Computed values

[r2SCAN+rVV10] Sc2Se6Tl3U (No. 12): magnetic moment = 0.00 μB/formula unit
[r2SCAN meta-GGA] Cu3AlGeS5 (P1): magnetic moment = 0.00 μB/formula unit
[r2SCAN+rVV10] Bi4HgSe7 (C2/m): magnetic moment = 0.00 μB/formula unit
[r2SCAN meta-GGA] AgLiO2 (No. 67): magnetic moment = 0.00 μB/formula unit
[HSE06 hybrid DFT] Co4NiS8V (No. 160) (remark: doubtful; other calculations of this phase find no net moment): magnetic moment = 3.00 μB/formula unit
[HSE06 hybrid DFT] La16Ga15AlO48 (R-3): magnetic moment = 0.00 μB/formula unit
[r2SCAN+U] Cr2O7Zn2 (No. 8): magnetic moment = 2.00 μB/formula unit
[r2SCAN meta-GGA] TlSe (I4/mmm): magnetic moment = 0.00 μB/formula unit
[r2SCAN meta-GGA] Al8Mo3 (No. 12): magnetic moment = 0.00 μB/formula unit
[PBE+U] AgCr3CuO7 (No. 69) (remark: another spin order may be lower): magnetic moment = 6.0 μB/formula unit
[r2SCAN meta-GGA] Zr3SiB5 (Cmcm): magnetic moment = 0.00 μB/formula unit
[r2SCAN meta-GGA] Y2Fe14Co3 (R-3m): magnetic moment = 41.39 μB/formula unit